r²SCAN with spin–orbit coupling predicts that holes in CuP2 in P21/c (remark: The undoped crystal's own electrons and holes change the coefficient by 10 μV/K or more up to 10¹⁸ per cm³ at 900 K, and the second set's often at heavier doping and lower temperature too. Those values hang on the gap, and on giving electrons and holes the same relaxation time. r2SCAN usually makes a gap too narrow. HSE06 gives these bands a gap of 1.52 eV) has a thermoelectric power (TEP) at 900 K with doping of 1e+18 per cubic centimetre of 504 μV K⁻¹, a thermoelectric power (TEP) at 900 K with doping of 1e+19 per cubic centimetre of 534 μV K⁻¹, a thermoelectric power (TEP) at 900 K with doping of 1e+20 per cubic centimetre of 341 μV K⁻¹ and a thermoelectric power (TEP) at 900 K with doping of 1e+21 per cubic centimetre of 151 μV K⁻¹.
r²SCAN with spin–orbit coupling predicts that electron transport in KZn₂(BO₃)Br₂ in R32, No. 155 has a thermoelectric power (TEP) at 900 K with doping of 1e+18 per cubic centimetre of -533 μV K⁻¹, a thermoelectric power (TEP) at 900 K with doping of 1e+19 per cubic centimetre of -336 μV K⁻¹ and a thermoelectric power (TEP) at 900 K with doping of 1e+20 per cubic centimetre of -154 μV K⁻¹.
r²SCAN with spin–orbit coupling predicts that electrons in AgAsF6 in R-3 has a thermoelectric power (TEP) at 900 K with doping of 1e+18 per cubic centimetre of -577 μV K⁻¹, a thermoelectric power (TEP) at 900 K with doping of 1e+19 per cubic centimetre of -380 μV K⁻¹ and a thermoelectric power (TEP) at 900 K with doping of 1e+20 per cubic centimetre of -192 μV K⁻¹.
HSE06 with spin–orbit coupling predicts that holes in the valence band of Sr₈CaP₆ in R3̄, No. 148 has a thermoelectric power (TEP) at 900 K with doping of 1e+18 per cubic centimetre of 596 μV K⁻¹, a thermoelectric power (TEP) at 900 K with doping of 1e+19 per cubic centimetre of 401 μV K⁻¹, a thermoelectric power (TEP) at 900 K with doping of 1e+20 per cubic centimetre of 211 μV K⁻¹ and a thermoelectric power (TEP) at 900 K with doping of 1e+21 per cubic centimetre of 65 μV K⁻¹.